Computed values

Task: estimate the MACE-MPA-0 (machine-learned potential) result for Mn7Fe (space group Fm-3m).
Answer: cell volume (Z = 4) 354.7 Å³

Task: estimate the r2SCAN+rVV10 result for CsAgAcBr5 (space group C2/c).
Answer: unit-cell volume (32 atoms) 1275 Å³

Q: What does DFT-LDA give for lithium bismuthate (LiBiO3) (space group No. 167)?
A: The conventional cell volume (hexagonal axes) is 348.0 Å³ and the number of formula units Z is 6.

Q: What does r2SCAN+rVV10 give for Sr2MnSnO6 (space group No. 87)?
A: The unit cell volume is 239.4 Å³ and the number of formula units Z is 2.

Task: estimate the SevenNet-0 (machine-learned potential) result for Ge5Si2C (space group No. 156) (remark: doubtful: it relaxed to a cell whose proportions differ from the given one's by over 8%).
Answer: unit cell volume (Z = 1) 151.6 Å³

Q: What does r2SCAN meta-GGA give for SnGe2S5O (space group P1)?
A: The unit cell volume is 211.6 Å³, the number of atoms in the cell is 9 and the volume per atom is 23.51 Å³.

Q: What does DFT (PBEsol) give for ordered Ga0.875Al0.125P (space group No. 156)?
A: The unit cell volume is 321.9 Å³ and the number of atoms in the cell is 16.

Q: What does r2SCAN meta-GGA give for SrPdAuAl2 (space group No. 129)?
A: The conventional cell volume (Z = 2) is 207.7 Å³ and the volume per atom is 20.77 Å³.

Q: What does PET-OMat-S (machine-learned potential) give for SnO2 (space group P3221)?
A: The unit-cell volume (9 atoms) is 162.1 Å³.

Task: estimate the MACE-MPA-0 (machine-learned potential) result for BaSr2Ga (space group No. 123).
Answer: unit cell volume (Z = 1) 171.7 Å³

Q: What does r2SCAN meta-GGA give for Sc2Mo3O12 (space group R-3c)?
A: The conventional cell volume (hexagonal axes) is 1952 Å³, the number of formula units Z is 6 and the volume per atom is 19.14 Å³.

Task: estimate the DFT (PBEsol) result for MgRhNi2C (space group No. 123).
Answer: volume of the unit cell (5 atoms) 57.39 Å³